First-principles data

formula & symmetry & system & functional & remark & result \\
\hline
RhCs3F7 & P4/mbm & - & r2SCAN meta-GGA & - & NN Rh–F separation 1.90 angstrom; NN Cs–F separation 2.96 angstrom \\
TiS2 & R3m & 2D sheet, 2 monolayers & rev-vdW-DF2 & - & cleavage energy E_cl 0.4 J m⁻² \\
ZrNp2Rb3Se6 & C2/m & - & HSE06 hybrid DFT & - & calculated E_g (direct) 0.46 eV \\
AgZnPS4 & Pna21 & holes & r²SCAN + SOC & - & Seebeck coefficient (1e+18 cm⁻³ doping, 900 K) 750 μV K⁻¹; Seebeck coefficient (1e+19 cm⁻³ doping, 900 K) 552 μV K⁻¹; Seebeck coefficient (1e+20 cm⁻³ doping, 900 K) 356 μV K⁻¹; Seebeck coefficient (1e+21 cm⁻³ doping, 900 K) 172 μV K⁻¹ \\
SnCoMnTi & F-43m & +1.5% isotropic strain within the (001) plane & r2SCAN meta-GGA & - & lowest zone-center optical phonon frequency (negative if imaginary) 217.2 cm^-1 \\
Ge5Se6 & C2/m & (131) surface & r2SCAN meta-GGA & - & specific surface energy 0.1 J m⁻² \\
CrTiSi & Pnma & - & r2SCAN meta-GGA & The state that began with all its spins parallel has lost its moments, and lies 31 meV per spin above this order in r2SCAN, which is far less than parallel spins do in the model. So its spins don't follow the model, and none of these values can be relied on & site-averaged Cr spin moment (incl. induced contributions) 1.53 Bohr magnetons \\
Ga2In2Sb3As & P3m1 & +3% isotropic strain within the (0001) plane & PET-MAD-S 1.6 (machine-learned potential) & - & lowest zone-center optical phonon frequency (negative if imaginary) 32.77 cm^-1 \\
(1 1 0)-oriented Ba4As2Te surface & I-42d & - & r2SCAN meta-GGA & - & specific surface energy 0.6 J m⁻² \\
AuYTe2 & Cm & - & r²SCAN and r²SCAN+rVV10 & - & static dielectric constant κ 18 \\
CuRbICl6 & C2 & - & r²SCAN+rVV10 & - & electron effective mass along [010] 12 m_e; electron effective mass at 19° from the normal to the bc plane 12 m_e \\
AlSbO4 & P2_1 & - & r2SCAN meta-GGA & - & formation enthalpy -2.0 eV/atom \\
CoCs2SiO4 & Cmc2_1 & T = 300 K & r²SCAN+U & - & median mean free path Λ of thermal energy carriers 13 nm; median v_g of heat-carrying phonons 1.7 km/s; median phonon scattering time for heat-carrying modes 7.3 ps \\
Sc2Cu2STe3 & C2 & +0.5% isotropic strain within the (100) plane & r2SCAN meta-GGA & - & longest S–neighbour distance in the first coordination sphere 2.437 angstrom; (100) out-of-plane strain -0.404 % \\
NaTiSi2O6 & P-1 & - & r²SCAN+U & - & calculated bandgap energy 1.9 eV \\
(1 1 1)-oriented AuCdCsS2 surface & Cmme & top layer half a plane of Cs, then half a plane of Au, half a plane of Cs and Cd, from the bulk band edges & HSE06 hybrid DFT & - & surface ionisation energy 4.8 eV \\
Al6CoGe2 & P-62m & - & r2SCAN meta-GGA & metallic, and in good metals electrons carry most of the heat & electronic thermal conductivity LσT at 300 K (Wiedemann–Franz) 51 W m⁻¹ K⁻¹; bulk modulus divided by modulus of rigidity 1.70; v_l 6.27 km/s; transverse sound velocity 3.60 km/s; mean acoustic wave velocity 4.00 km/s; Debye temperature (Θ_D) 475 K; minimum phonon thermal conductivity 1.2 W m⁻¹ K⁻¹ \\
AlZnTi4N2 & P-6m2 & - & r2SCAN meta-GGA & - & maximum ρλ over the transport axes 36.3 ×10⁻¹⁶ Ω m² \\
MnNa2O4 & Cmcm & - & r²SCAN+U & - & modulus of elasticity in shear 20 GPa; Young's modulus 52 GPa \\
CuRh6Fe & P4/mmm & - & r2SCAN meta-GGA & - & unscreened Drude plasma energy 6.19 eV; lowest bare plasma energy over all polarisations 5.97 eV; lowest-energy plasmon 8.72 eV; −ε_1/ε_2 at 633 nm 0.82; solar absorptivity of the opaque material 22 %; T_vis of a 10 nm film 13 % \\
Sn2Ga2Ba3 & Immm & - & r2SCAN meta-GGA & - & R(450 nm) 45 %; R(550 nm) 48 %; R(633 nm) 42 %; R(650 nm) 43 % \\
NbFr2Cl6 & Fm-3m & - & r²SCAN+rVV10 & - & electron effective mass for density of states calculations 9.3 m_e; effective density of states at the conduction band edge at 300 K 7.1e+20 per cm³; energy difference from the first conduction band to the next with the same spin 0.00 eV; exchange splitting between the conduction band minima of the two spin channels 0.43 eV; m_h* 16 m_e; valence-band density-of-states effective mass 13 m_e \\
GaAs(111)B (F-43m) on InSe(0001) (P6_3/mmc) & - & - & r²SCAN+rVV10 with HSE06 band edges & - & hole barrier from the film into the substrate 1.36 eV; electron barrier from the substrate into the film 1.55 eV \\
Mg3MnBr8 & R-3m & - & r²SCAN+U+rVV10 & - & effective mass of conduction electrons within the a–b plane 3.1 m_e; electron effective mass m_e* along the c direction 29 m_e \\